DFT results

| crystal | space group | system | experiment | method | remark | result |
|---|---|---|---|---|---|---|
| Hf2C | R-3m | - | - | DFT (r2SCAN) | metallic, and in good metals electrons carry most of the heat | electronic heat conductivity λe at 300 K by the Wiedemann–Franz–Lorenz law 20 W/m-K; bulk-to-shear modulus ratio 2.49; speed of longitudinal sound waves 4.16 km s⁻¹; shear-wave speed cs 2.13 km s⁻¹; Debye sound velocity vD 2.38 km s⁻¹; TD 280 K; κph,min 0.73 W/m-K |
| BaCaCuGa | R3m | - | - | r2SCAN+rVV10 | metallic, and in good metals electrons carry most of the heat | κe at 300 K (Wiedemann–Franz, r2SCAN) 12 W/m-K; bulk-to-shear modulus ratio 2.33; speed of longitudinal sound waves 2.85 km s⁻¹; shear-wave speed cs 1.49 km s⁻¹; Debye sound velocity vD 1.67 km s⁻¹; TD 156 K; κph,min 0.32 W/m-K |
| Ta3Al2C | P4132 | at 300 K | - | DFT (r2SCAN) | metallic, and in good metals electrons carry most of the heat; the lattice part leaves out scattering by electrons, so may be too high | electronic heat conductivity λe at 300 K by the Wiedemann–Franz–Lorenz law 10 W/m-K; phononic part of the thermal conductivity 12 W/m-K; isotopically pure lattice thermal conductivity 12 W/m-K; lattice thermal conductivity at a crystallite size of 100 nm 5.7 W/m-K; lattice thermal diffusivity 5.0 mm²/s; CV/V 2.39 MJ/(m³ K); specific-heat-weighted anharmonic phonon linewidth in percent of frequency 0.64 |
| LaPtAl4 | Cmcm | - | - | DFT (r2SCAN) | metallic, and in good metals electrons carry most of the heat | electronic heat conductivity λe at 300 K by the Wiedemann–Franz–Lorenz law 28 W/m-K; bulk-to-shear modulus ratio 1.55; speed of longitudinal sound waves 5.20 km s⁻¹; shear-wave speed cs 3.06 km s⁻¹; Debye sound velocity vD 3.40 km s⁻¹; TD 375 K; κph,min 0.87 W/m-K |
| YTaGe | P4/nmm | - | - | DFT (r2SCAN) | metallic, and in good metals electrons carry most of the heat | electronic heat conductivity λe at 300 K by the Wiedemann–Franz–Lorenz law 11 W/m-K; bulk-to-shear modulus ratio 1.80; speed of longitudinal sound waves 4.66 km s⁻¹; shear-wave speed cs 2.63 km s⁻¹; Debye sound velocity vD 2.93 km s⁻¹; TD 315 K; κph,min 0.72 W/m-K |
| LaYPd4Al2 | P-6m2 | - | - | DFT (r2SCAN) | metallic, and in good metals electrons carry most of the heat | electronic heat conductivity λe at 300 K by the Wiedemann–Franz–Lorenz law 41 W/m-K; bulk-to-shear modulus ratio 2.80; speed of longitudinal sound waves 4.45 km s⁻¹; shear-wave speed cs 2.19 km s⁻¹; Debye sound velocity vD 2.46 km s⁻¹; TD 271 K; κph,min 0.67 W/m-K |
| Zr2Al4C5 | R-3m | at 300 K | - | DFT (r2SCAN) | metallic, and in good metals electrons carry most of the heat; the lattice part leaves out scattering by electrons, so may be too high | electronic heat conductivity λe at 300 K by the Wiedemann–Franz–Lorenz law 13 W/m-K; phononic part of the thermal conductivity 23 W/m-K; isotopically pure lattice thermal conductivity 24 W/m-K; lattice thermal conductivity at a crystallite size of 100 nm 15 W/m-K; lattice thermal diffusivity 9.4 mm²/s; CV/V 2.40 MJ/(m³ K); specific-heat-weighted anharmonic phonon linewidth in percent of frequency 0.76 |
| L10 CoNi | - | - | - | DFT (r2SCAN) | metallic, and in good metals electrons carry most of the heat | κe at 300 K (Wiedemann–Franz, PBEsol) 390 W/m-K; bulk-to-shear modulus ratio 2.47; speed of longitudinal sound waves 6.13 km s⁻¹; shear-wave speed cs 3.14 km s⁻¹; Debye sound velocity vD 3.52 km s⁻¹; TD 477 K; κph,min 1.4 W/m-K |
| YMgRh4 | F-43m | - | - | DFT (r2SCAN) | metallic, and in good metals electrons carry most of the heat | electronic heat conductivity λe at 300 K by the Wiedemann–Franz–Lorenz law 24 W/m-K; bulk-to-shear modulus ratio 2.54; speed of longitudinal sound waves 5.42 km s⁻¹; shear-wave speed cs 2.76 km s⁻¹; Debye sound velocity vD 3.09 km s⁻¹; TD 359 K; κph,min 0.93 W/m-K |
| ZrNi6Al | P4/mmm | - | - | DFT (r2SCAN) | metallic, and in good metals electrons carry most of the heat | electronic heat conductivity λe at 300 K by the Wiedemann–Franz–Lorenz law 41 W/m-K; bulk-to-shear modulus ratio 2.19; speed of longitudinal sound waves 6.17 km s⁻¹; shear-wave speed cs 3.29 km s⁻¹; Debye sound velocity vD 3.67 km s⁻¹; TD 479 K; κph,min 1.4 W/m-K |
| TaRhGa | P-62m | - | - | DFT (r2SCAN) | metallic, and in good metals electrons carry most of the heat | κe at 300 K (Wiedemann–Franz, PBEsol) 9.2 W/m-K; bulk-to-shear modulus ratio 2.31; speed of longitudinal sound waves 5.19 km s⁻¹; shear-wave speed cs 2.72 km s⁻¹; Debye sound velocity vD 3.04 km s⁻¹; TD 365 K; κph,min 0.96 W/m-K |
| Zr3NiIr2ZnAl2 | Amm2 | - | - | DFT (r2SCAN) | metallic, and in good metals electrons carry most of the heat | electronic heat conductivity λe at 300 K by the Wiedemann–Franz–Lorenz law 16 W/m-K; bulk-to-shear modulus ratio 2.82; speed of longitudinal sound waves 5.11 km s⁻¹; shear-wave speed cs 2.51 km s⁻¹; Debye sound velocity vD 2.82 km s⁻¹; TD 328 K; κph,min 0.86 W/m-K |
| beta-Sn | I41/amd | - | longitudinal speed of sound = 3320 m/s, or 3.32 km/s (298 K, rolled), transverse speed of sound = 1.7 km/s (approximate), Debye temperature = 195 K (white) | DFT (r2SCAN) | metallic, and in good metals electrons carry most of the heat | electronic heat conductivity λe at 300 K by the Wiedemann–Franz–Lorenz law 69 W/m-K; bulk-to-shear modulus ratio 2.13; speed of longitudinal sound waves 3.51 km s⁻¹; shear-wave speed cs 1.89 km s⁻¹; Debye sound velocity vD 2.11 km s⁻¹; TD 208 K; κph,min 0.44 W/m-K |
| Ta5Sb4 | I4/m | - | - | DFT (r2SCAN) | metallic, and in good metals electrons carry most of the heat | electronic heat conductivity λe at 300 K by the Wiedemann–Franz–Lorenz law 16 W/m-K; bulk-to-shear modulus ratio 1.92; speed of longitudinal sound waves 3.93 km s⁻¹; shear-wave speed cs 2.18 km s⁻¹; Debye sound velocity vD 2.43 km s⁻¹; TD 262 K; κph,min 0.61 W/m-K |
| Cu3Ag | P4/mmm | - | - | DFT (r2SCAN) | metallic, and in good metals electrons carry most of the heat | electronic heat conductivity λe at 300 K by the Wiedemann–Franz–Lorenz law 300 W/m-K; bulk-to-shear modulus ratio 3.20; speed of longitudinal sound waves 4.58 km s⁻¹; shear-wave speed cs 2.15 km s⁻¹; Debye sound velocity vD 2.42 km s⁻¹; TD 307 K; κph,min 0.90 W/m-K |
| Ta4GeSiC2 | P-6m2 | - | - | DFT (r2SCAN) | metallic, and in good metals electrons carry most of the heat | κe at 300 K (Wiedemann–Franz, PBEsol) 42 W/m-K; bulk-to-shear modulus ratio 1.98; speed of longitudinal sound waves 5.52 km s⁻¹; shear-wave speed cs 3.03 km s⁻¹; Debye sound velocity vD 3.38 km s⁻¹; TD 418 K; κph,min 1.1 W/m-K |
| ScNi2 | Fd-3m | - | - | DFT (r2SCAN) | metallic, and in good metals electrons carry most of the heat | electronic heat conductivity λe at 300 K by the Wiedemann–Franz–Lorenz law 27 W/m-K; bulk-to-shear modulus ratio 2.32; speed of longitudinal sound waves 6.05 km s⁻¹; shear-wave speed cs 3.17 km s⁻¹; Debye sound velocity vD 3.54 km s⁻¹; TD 444 K; κph,min 1.2 W/m-K |
| 1T-TiTe2 | P-3m1 | - | - | r2SCAN+rVV10 | metallic, and in good metals electrons carry most of the heat | κe at 300 K (Wiedemann–Franz, r2SCAN) 8.3 W/m-K; bulk-to-shear modulus ratio 1.52; speed of longitudinal sound waves 3.07 km s⁻¹; shear-wave speed cs 1.82 km s⁻¹; Debye sound velocity vD 2.02 km s⁻¹; TD 199 K; κph,min 0.41 W/m-K |
| GdScGe | I4/mmm | - | - | DFT (r2SCAN) | metallic, and in good metals electrons carry most of the heat | κe at 300 K (Wiedemann–Franz, PBEsol) 9.8 W/m-K; bulk-to-shear modulus ratio 1.45; speed of longitudinal sound waves 4.71 km s⁻¹; shear-wave speed cs 2.82 km s⁻¹; Debye sound velocity vD 3.12 km s⁻¹; TD 324 K; κph,min 0.70 W/m-K |
| AgAu5 | P-62m | - | - | DFT (r2SCAN) | metallic, and in good metals electrons carry most of the heat | electronic heat conductivity λe at 300 K by the Wiedemann–Franz–Lorenz law 190 W/m-K; bulk-to-shear modulus ratio 5.51; speed of longitudinal sound waves 3.21 km s⁻¹; shear-wave speed cs 1.23 km s⁻¹; Debye sound velocity vD 1.39 km s⁻¹; TD 159 K; κph,min 0.47 W/m-K |
| Sc3Ni2Rh | P4/mmm | - | - | DFT (r2SCAN) | metallic, and in good metals electrons carry most of the heat | electronic heat conductivity λe at 300 K by the Wiedemann–Franz–Lorenz law 79 W/m-K; bulk-to-shear modulus ratio 2.35; speed of longitudinal sound waves 5.67 km s⁻¹; shear-wave speed cs 2.95 km s⁻¹; Debye sound velocity vD 3.31 km s⁻¹; TD 391 K; κph,min 1.0 W/m-K |
| MgRh2Zn | Fm-3m | - | - | DFT (r2SCAN) | metallic, and in good metals electrons carry most of the heat | electronic heat conductivity λe at 300 K by the Wiedemann–Franz–Lorenz law 130 W/m-K; bulk-to-shear modulus ratio 2.19; speed of longitudinal sound waves 5.40 km s⁻¹; shear-wave speed cs 2.88 km s⁻¹; Debye sound velocity vD 3.22 km s⁻¹; TD 398 K; κph,min 1.1 W/m-K |
| Zr4AlC2 | Cmcm | - | - | DFT (r2SCAN) | metallic, and in good metals electrons carry most of the heat | electronic heat conductivity λe at 300 K by the Wiedemann–Franz–Lorenz law 19 W/m-K; bulk-to-shear modulus ratio 1.52; speed of longitudinal sound waves 6.96 km s⁻¹; shear-wave speed cs 4.12 km s⁻¹; Debye sound velocity vD 4.57 km s⁻¹; TD 531 K; κph,min 1.3 W/m-K |
| Y3In5 | Cmcm | - | - | DFT (r2SCAN) | metallic, and in good metals electrons carry most of the heat | electronic heat conductivity λe at 300 K by the Wiedemann–Franz–Lorenz law 16 W/m-K; bulk-to-shear modulus ratio 2.30; speed of longitudinal sound waves 3.84 km s⁻¹; shear-wave speed cs 2.02 km s⁻¹; Debye sound velocity vD 2.25 km s⁻¹; TD 227 K; κph,min 0.50 W/m-K |
| BaPtSnGe2 | I4mm | - | - | DFT (r2SCAN) | metallic, and in good metals electrons carry most of the heat | electronic heat conductivity λe at 300 K by the Wiedemann–Franz–Lorenz law 41 W/m-K; bulk-to-shear modulus ratio 2.10; speed of longitudinal sound waves 3.92 km s⁻¹; shear-wave speed cs 2.11 km s⁻¹; Debye sound velocity vD 2.36 km s⁻¹; TD 245 K; κph,min 0.55 W/m-K |
| Hf2Co | I4/mcm | - | - | DFT (r2SCAN) | metallic, and in good metals electrons carry most of the heat | electronic heat conductivity λe at 300 K by the Wiedemann–Franz–Lorenz law 8.8 W/m-K; bulk-to-shear modulus ratio 3.19; speed of longitudinal sound waves 3.80 km s⁻¹; shear-wave speed cs 1.79 km s⁻¹; Debye sound velocity vD 2.01 km s⁻¹; TD 229 K; κph,min 0.60 W/m-K |
| C11b Zr2Cu | - | - | - | DFT (r2SCAN) | metallic, and in good metals electrons carry most of the heat | electronic heat conductivity λe at 300 K by the Wiedemann–Franz–Lorenz law 21 W/m-K; bulk-to-shear modulus ratio 2.37; speed of longitudinal sound waves 5.03 km s⁻¹; shear-wave speed cs 2.61 km s⁻¹; Debye sound velocity vD 2.93 km s⁻¹; TD 325 K; κph,min 0.79 W/m-K |
| V2WSi2 | P4/mbm | - | - | DFT (r2SCAN) | metallic, and in good metals electrons carry most of the heat | electronic heat conductivity λe at 300 K by the Wiedemann–Franz–Lorenz law 12 W/m-K; bulk-to-shear modulus ratio 1.77; speed of longitudinal sound waves 6.79 km s⁻¹; shear-wave speed cs 3.85 km s⁻¹; Debye sound velocity vD 4.28 km s⁻¹; TD 538 K; κph,min 1.4 W/m-K |
| D03 YMg3 | - | - | - | DFT (r2SCAN) | metallic, and in good metals electrons carry most of the heat | electronic heat conductivity λe at 300 K by the Wiedemann–Franz–Lorenz law 54 W/m-K; bulk-to-shear modulus ratio 1.44; speed of longitudinal sound waves 5.47 km s⁻¹; shear-wave speed cs 3.29 km s⁻¹; Debye sound velocity vD 3.64 km s⁻¹; TD 373 K; κph,min 0.80 W/m-K |
| Gd2B3C2 | Cmmm | - | - | DFT (r2SCAN) | metallic, and in good metals electrons carry most of the heat | κe at 300 K (Wiedemann–Franz, PBEsol) 22 W/m-K; bulk-to-shear modulus ratio 2.30; speed of longitudinal sound waves 5.78 km s⁻¹; shear-wave speed cs 3.03 km s⁻¹; Debye sound velocity vD 3.39 km s⁻¹; TD 436 K; κph,min 1.2 W/m-K |
| YScPdCu | Amm2 | - | - | DFT (r2SCAN) | metallic, and in good metals electrons carry most of the heat | electronic heat conductivity λe at 300 K by the Wiedemann–Franz–Lorenz law 26 W/m-K; bulk-to-shear modulus ratio 3.54; speed of longitudinal sound waves 4.36 km s⁻¹; shear-wave speed cs 1.97 km s⁻¹; Debye sound velocity vD 2.23 km s⁻¹; TD 244 K; κph,min 0.62 W/m-K |
| WCo7 | P-6m2 | at 300 K | - | DFT (r2SCAN) | metallic, and in good metals electrons carry most of the heat; the lattice part leaves out scattering by electrons, so may be too high | κe at 300 K (Wiedemann–Franz, PBEsol) 27 W/m-K; a-axis phonon thermal conductivity κph 8.5 W/m-K; lattice thermal conductivity κl in the b direction 8.5 W/m-K; lattice thermal conductivity along [001] 8.5 W/m-K |